First-principles data

When CsScSSe in R3m, #160 is calculated with DFT (r2SCAN), the cell volume per atom is 28 A^3/atom. We ran DFT (r2SCAN) on the Va_Zr^{0} defect in Zr3GeO8 in I-42m, #121 (site 4d at 0 0.5 0.25, Zr-rich) and found that its total magnetic moment change ΔM is 0.0 Bohr magnetons. When negative charge carriers (e⁻) in HBO2 in P21/c, #14 is calculated with HSE06 + spin-orbit coupling, the largest ratio of power factor to scattering time at 300 K with a thermopower of at least 100 μV/K in magnitude is 3.2 ×10¹⁰ W/(m K² s) and the largest ratio of power factor to scattering time at 600 K with a thermopower of at least 100 μV/K in magnitude is 13 ×10¹⁰ W/(m K² s). We ran r2SCAN+rVV10 on Ba4HfAs4 in P42/nmc (at 600 K) and found that its frequency ω at which the normalized cumulative κL of 100 nm grains reaches 50% is 30 1/cm and its frequency ω at which the normalized cumulative κL of 100 nm grains reaches 90% is 77 1/cm. When V2CrCo3Ga2 in Pn-3m is calculated with r2SCAN + spin-orbit coupling, the orbital moment of V for a-axis magnetisation is 0.002 Bohr magnetons, the orbital moment of Cr for a-axis magnetisation is -0.005 Bohr magnetons and the orbital moment of Co for a-axis magnetisation is 0.019 Bohr magnetons. We ran DFT (r2SCAN) on Ge0.1Si0.28Te0.62 glass (remark: a learned potential made the glass) and found that its static dielectric constant is 13.113. We ran r2SCAN+rVV10 with HSE06 band edges on H vacancy in C12H6Li2O4 in P21/c (site 4e at 0.5 0.05 0.17) (remark: further charges may be stable) and found that its unpaired electron number in the q = +1 state is 0.00 and its unpaired electron number in the q = 0 state is 1. When RbLiZnO2 in I-4m2, #119 is calculated with r2SCAN shifted to the HSE06 gap, the refractive index n (λ → ∞) is 1.76, the high-frequency dielectric constant ε∞ is 3.09, the optical constant n at 589 nm is 1.79, the optical anisotropy Δn in the long-wavelength limit is 0.034, the refractive-index anisotropy at 589 nm is 0.037 and the Abbe number Vd is 31. We ran DFT (r2SCAN) on TaVAu10 in Imm2, #44 (remark: not the ground state) and found that its mean density of states in a window of roughly ±0.4 eV centred on EF is 0.466 states/eV per atom, its spin polarisation near the Fermi level is 6.41 % and its maximum atom-resolved spin moment is 2.486 Bohr magnetons. When Ba2CdB2O6 in C2/m, #12 (+1% uniaxial strain along [010]) is calculated with DFT (r2SCAN), the lowest optical phonon frequency at Γ (imaginary shown as negative) is 83.35 1/cm, the one-third of the trace of the high-frequency dielectric tensor is 3.367 and the n_avg (long-wavelength limit, mean over directions) is 1.835. We ran r2SCAN+rVV10 on Na (110) [Im-3m]/Ti8Se3 (001) [C2/m] and found that its ideal work of separation (W_sep) is 0.997 J m⁻², its shortest film–substrate distance is 2.80 angstrom and its contact potential difference V_CPD is -0.810 eV. We ran DFT (r2SCAN) on Li2In2SiS6 in Cc, #9 and found that its shortest Si–S distance is 2.11 angstrom, its shortest In–S distance is 2.47 angstrom and its shortest Li–S distance is 2.51 angstrom. When a (100)-oriented surface of Cs12Au6Sn in Im-3, #204 is calculated with DFT (r2SCAN) (remark: on (100), next to Cs and Sn), the Ea(H2(g) dissociative adsorption, r2SCAN) is 0.495 eV, the r2SCAN final-state (FS) energy of H2 split into neighbouring adsorbates is -0.48 eV and the ETS(H2 dissociation, r²SCAN) is 0.49 eV. We ran DFT (r2SCAN) on Co6Zn3Sn2Pb in Immm and found that its magnetic moment per atom is 0.3 μB per atom. When CoNi14Ir in Amm2, #38 is calculated with DFT (r2SCAN), the shortest Ni–Ni distance is 2.45 angstrom, the shortest Co–Ni distance is 2.47 angstrom and the shortest Co–Ir distance is 2.48 angstrom. When GeTe (111) [Fm-3m]/ZnS (10-10) [P63mc] [4H polytype] is calculated with r2SCAN+rVV10, the ideal work of separation (W_sep) is 0.441 J m⁻², the shortest film–substrate distance is 2.42 angstrom and the interfacial dipole is -0.662 eV. We ran r2SCAN+rVV10 on La2Sb in I4/mmm, #139 and found that its plasma energy is 2.98 eV, its r.m.s. Fermi speed is 3.49 ×10⁵ m/s, its figure of merit ρ0λ is 21.8 ×10⁻¹⁶ Ω m², its lowest Drude plasma frequency is 1.72 eV, its largest principal plasma frequency is 3.44 eV and its product of resistivity and electron mean free path along the most favourable axis is 16.9 ×10⁻¹⁶ Ω m². We ran r2SCAN+rVV10 on La3YSb2 in Immm, #71 and found that its electronic density of states N(EF) with SO coupling is 0.85 per eV per atom. When BaB2C16 in C2/m is calculated with DFT (r2SCAN), the D_calc is 2.28 g/cc, the energy above the convex hull of competing phases is 28 meV per atom, the E_coh per atom is 7.26 eV per atom and the electronic DOS g(EF) is 0.00 per eV per atom. We ran r2SCAN + spin-orbit coupling on BaMn4Se8 in R-3m, #166 and found that its magnetic anisotropy constant K is 0.28 MJ/m³, its E_MCA is 0.16 meV per magnetic atom, its magnetocrystalline anisotropy field μ₀H_A is 1.5 T, its dimensionless magnetic hardness (κ) is 1.30, its upper limit of the energy product is 42 kJ/m³ and its spin part of the magnetisation is 0.46 T. When MnAu6Al in I4/mmm, #139 is calculated with DFT (r2SCAN), the computed band gap is 0.0 eV. When 1T-NbS2 in P-3m1, #164 is calculated with HSE06+D3(BJ), the mean density of states in a window of roughly ±0.2 eV centred on EF is 0.465 states/eV per atom and the average Fermi velocity is 5.981 10⁵ m/s. When electrons in Na3Sn2ClF6 in R-3c is calculated with HSE06 + spin-orbit coupling, the thermopower S with 1e+18 carriers/cm³ at 300 K is -588 μV K⁻¹, the thermopower S with 1e+19 carriers/cm³ at 300 K is -390 μV K⁻¹, the thermopower S with 1e+20 carriers/cm³ at 300 K is -192 μV K⁻¹ and the thermopower S with 1e+21 carriers/cm³ at 300 K is -42 μV K⁻¹. We ran DFT (r2SCAN) on Ca2N2I in C2/c and found that its separation of the two highest valence bands in the VBM spin channel is 0.15 eV.